compound, method, "theoretical DD-RSH-CAM direct–fundamental gap difference Eg,dir − Eg [eV]"
pseudobrookite-type Sc₂TiO₅, DD-RSH-CAM, 0.07